Simulation summary

Task: estimate the PBEsol result for Cs2RuCl4Br2 (I4/mmm).
Answer: longitudinal acoustic velocity (polycrystalline average) 2.213 km/s, transverse sound velocity v$_t$ of the polycrystalline aggregate 1.231 km/s and elastic Debye temperature θ$_D$ 131.2 K

Task: estimate the PBEsol result for AgCd$_2$InSe$_2$S$_2$ (Fmm2, #42).
Answer: lowest Γ-point phonon frequency excluding acoustic modes (imaginary reported as negative) 37.17 1/cm

Task: estimate the PBEsol result for the Nb$_{\mathrm{Ti}}$ defect in TiCu$_2$ (P6/mmm, #191) (1 in every 9 substituted).
Answer: DOS near E$_F$ (about ±0.4 eV) 0.638 states/eV per atom

Task: estimate the r²SCAN result for AgBi$_2$NbO$_6$ (P2$_1$/c, #14).
Answer: mean Bader effective charge Q$_B$ of Ag 0.63 e, mean Bader effective charge Q$_B$ of Bi 1.95 e, mean Bader effective charge Q$_B$ of Nb 2.87 e and mean Bader effective charge Q$_B$ of O -1.23 e

Q: What does r2SCAN with HSE06 band edges give for the V$_{\mathrm{O}}$ defect in M-Nb$_2$O$_5$ (I4/mmm, #139) (16l Wyckoff site, x = 0.07, y = 0.21, z = 0, chemical potential limit most favouring the defect) (remark: further charges may be stable; By its imaginary polar vibration the perfect crystal would distort at 0 K, and these numbers are for the undistorted form)?
A: The E$_f$(q = +2, E$_F$ = E$_{VBM}$) is -4.04 eV and the E$_f$(q = 0, E$_F$ = E$_{VBM}$) is 1.64 eV.

Task: estimate the r²SCAN result for TaFe$_4$In (F-43m, #216).
Answer: elastic stiffness constant C$_{11}$ 267 GPa, elastic stiffness constant C$_{12}$ 119 GPa and elastic stiffness constant C$_{44}$ 107 GPa

Task: estimate the HSE06 result for breyite (CaSiO$_3$).
Answer: calculated VBM–CBM gap 6.59 eV

Task: estimate the HSE06 + spin-orbit coupling result for In$_x$Ga$_{1-x}$As (x = 0.6875)/Al$_{0.3125}$Ga$_{0.6875}$As$_{0.5}$Sb$_{0.5}$ grown on InP(001).
Answer: electron barrier from In$_{0.6875}$Ga$_{0.3125}$As into Al$_{0.3125}$Ga$_{0.6875}$As$_{0.5}$Sb$_{0.5}$ 0.863 eV, hole barrier from In$_{0.6875}$Ga$_{0.3125}$As into Al$_{0.3125}$Ga$_{0.6875}$As$_{0.5}$Sb$_{0.5}$ -0.189 eV, calculated bandgap of In$_{0.6875}$Ga$_{0.3125}$As 0.477 eV and calculated bandgap of Al$_{0.3125}$Ga$_{0.6875}$As$_{0.5}$Sb$_{0.5}$ 1.15 eV